DFT results

| formula | symmetry | functional | result |
|---|---|---|---|
| PS3F | Pc | r2SCAN+rVV10 shifted to the HSE06 gap | refractive index at long wavelengths 2.09; electronic permittivity 4.35; refractive index at 589 nm 2.18; birefringence at long wavelengths 0.061; birefringence at 589 nm 0.084; Abbe number 16 |
| NpSrBr6 | R-3 | r2SCAN+rVV10 shifted to the HSE06 gap | refractive index at long wavelengths 1.88; electronic permittivity 3.52; refractive index at 589 nm 1.93; birefringence at long wavelengths 0.003; birefringence at 589 nm 0.001; Abbe number 19 |
| Bi2TbK3Te6 | C2/m | r2SCAN+rVV10 shifted to the HSE06 gap | refractive index at long wavelengths 3.01; electronic permittivity 9.09; refractive index at 589 nm 3.74; birefringence at long wavelengths 0.352; birefringence at 589 nm 0.819; onset of direct absorption at 1 per μm 2.48 eV |
| BaPb5S6 | C2/m | r2SCAN+rVV10 shifted to the HSE06 gap | refractive index at long wavelengths 3.25; electronic permittivity 10.6; refractive index at 589 nm 4.03; birefringence at long wavelengths 0.030; birefringence at 589 nm 0.133; onset of direct absorption at 1 per μm 1.81 eV |
| NpThK2O6 | Fm-3m | r2SCAN shifted to the HSE06 gap | refractive index at long wavelengths 1.98; electronic permittivity 3.91; refractive index at 589 nm 2.03; Abbe number 26; onset of direct absorption at 1 per μm 4.65 eV; theoretical onset above band gap 0.75 eV |
| UHg2TlBr6 | Fm-3m | r2SCAN+U shifted to the HSE06 gap | refractive index at long wavelengths 2.02; electronic permittivity 4.09; refractive index at 589 nm 2.08; onset of direct absorption at 1 per μm 1.68 eV; theoretical onset above band gap 0.04 eV; onset of direct absorption at 10 per μm 2.71 eV |
| V16CrO41 | Pmm2 | r2SCAN+U+rVV10 shifted to the HSE06 gap | refractive index at long wavelengths 2.67; electronic permittivity 7.12; refractive index at 589 nm 2.42; birefringence at long wavelengths 0.333; birefringence at 589 nm 0.190; onset of direct absorption at 1 per μm 0.66 eV |
| PuLa2Cs3S6 | C2/m | r2SCAN+rVV10 shifted to the HSE06 gap | refractive index at long wavelengths 2.07; electronic permittivity 4.30; refractive index at 589 nm 2.15; birefringence at long wavelengths 0.098; birefringence at 589 nm 0.124; onset of direct absorption at 1 per μm 3.02 eV |
| W3ThCs2O12 | R-3m | r2SCAN shifted to the HSE06 gap | refractive index at long wavelengths 2.11; electronic permittivity 4.46; refractive index at 589 nm 2.20; birefringence at long wavelengths 0.058; birefringence at 589 nm 0.060; Abbe number 18 |
| C13H10N4O4 | P-1 | r2SCAN+rVV10 shifted to the HSE06 gap | refractive index at long wavelengths 2.00; electronic permittivity 4.01; refractive index at 589 nm 2.25; birefringence at long wavelengths 0.814; birefringence at 589 nm 1.273; onset of direct absorption at 1 per μm 2.75 eV |
| LuCa2SbO6 | R-3 | r2SCAN shifted to the HSE06 gap | refractive index at long wavelengths 1.87; electronic permittivity 3.49; refractive index at 589 nm 1.90; birefringence at long wavelengths 0.029; birefringence at 589 nm 0.030; Abbe number 49 |
| CuCa2F8 | C2/m | r2SCAN shifted to the HSE06 gap | refractive index at long wavelengths 1.91; electronic permittivity 3.65; refractive index at 589 nm 1.97; birefringence at long wavelengths 0.331; birefringence at 589 nm 0.385; onset of direct absorption at 1 per μm 1.57 eV |